We ran PBEsol on Cu2AuSb (space group F-43m) and found that its unit cell volume (Z = 4) is 261.1 Å³ and its volume per atom is 16.32 Å³.